| formula | space group | functional | result |
|---|---|---|---|
| Sc4MgPdGa2 | R-3m | r2SCAN | cell volume per atom 19.3 Å³/atom |
| Ti3VGa2N2 | P3m1 | r2SCAN | elastic stiffness constant C11 325 GPa; elastic stiffness constant C12 80.5 GPa; elastic stiffness constant C13 102 GPa; elastic stiffness constant C33 312 GPa; elastic stiffness constant C44 134 GPa; elastic stiffness constant C14 2.9 GPa |
| Ge7Si3 | R3m | HISS | computed VBM–CBM gap 1.21 eV |
| hexagonal TaNiGe | P-62m, No. 189 | HSE06 | DOS near EF (about ±0.4 eV) 0.441 states/eV per atom |
| tetragonal Hf6InGa | P4/mmm, No. 123 | r2SCAN | σ_abs/V for a small spherical nanoparticle in water at λ = 400–700 nm 15 μm²/μm³; σ_abs/V for a small spherical nanoparticle in water at λ = 700–1350 nm 3.9 μm²/μm³ |
| rhombohedral K3Y3TcO8 | R-3m, No. 166 | HSE06 | computed smallest direct gap 3.66 eV |
| tetragonal Ba2Mg4InGe3 | P-4m2, No. 115 | r2SCAN | minimum Mg–Ge interatomic distance 2.68 Å; minimum Mg–In interatomic distance 2.87 Å; minimum Ba–Ge interatomic distance 3.57 Å |
| In0.3125Ga0.6875P0.4375Sb0.5625/Zn0.375Cd0.625Se heterostructure grown on InP(110) | - | HSE06 + spin-orbit coupling | valence band discontinuity ΔEv (positive if higher in In0.3125Ga0.6875P0.4375Sb0.5625) 1.236 eV; computed band gap Eg of In0.3125Ga0.6875P0.4375Sb0.5625 0.860 eV; computed band gap Eg of Zn0.375Cd0.625Se 1.631 eV |